Simulation summary

Q: What does r²SCAN give for W₂CoIr₅ [Amm2]?
A: The logarithmic derivative of the magnetic moment with respect to volume is 2.11 and the incompressibility K is 346 GPa.

Q: What does r²SCAN give for BaSr2In [P4mm]?
A: The logarithmic derivative of the magnetic moment with respect to volume is -0.18 and the incompressibility K is 15.8 GPa.

Task: estimate the r²SCAN result for Ni2InSe3 [P-3m1].
Answer: logarithmic derivative of the magnetic moment with respect to volume 0.40 and incompressibility K 62.8 GPa

Task: estimate the r²SCAN result for Ta₄FeCo [I422].
Answer: logarithmic derivative of the magnetic moment with respect to volume 3.46 and incompressibility K 211 GPa

Q: What does r²SCAN give for Eu2Co12P7 [P-6]?
A: The logarithmic derivative of the magnetic moment with respect to volume is 0.46 and the incompressibility K is 182 GPa.

Q: What does r²SCAN give for LuRh3B [Pm-3m]?
A: The logarithmic derivative of the magnetic moment with respect to volume is 6.82 and the incompressibility K is 205 GPa.

Task: estimate the r²SCAN result for Y₄PtSe₃ [I4/mmm].
Answer: logarithmic derivative of the magnetic moment with respect to volume 4.74 and incompressibility K 74.6 GPa

Q: What does r²SCAN give for Mn₂Co₃Ga [Cmmm]?
A: The logarithmic derivative of the magnetic moment with respect to volume is 0.78 and the incompressibility K is 164 GPa.

Task: estimate the r²SCAN result for Fe5Zn3 [Cmmm].
Answer: logarithmic derivative of the magnetic moment with respect to volume 0.70 and incompressibility K 137 GPa

Task: estimate the r²SCAN result for ordered Y₃In₀.₇₅Al₀.₂₅ [P4/mmm].
Answer: logarithmic derivative of the magnetic moment with respect to volume 0.87 and incompressibility K 49.0 GPa

Q: What does r²SCAN give for ordered V₂Ga₀.₅Al₀.₅ [P4/mmm]?
A: The logarithmic derivative of the magnetic moment with respect to volume is 11.6 and the incompressibility K is 109 GPa.

Task: estimate the r²SCAN result for Co₄GeAs₃ [Pm].
Answer: logarithmic derivative of the magnetic moment with respect to volume 2.95 and incompressibility K 170 GPa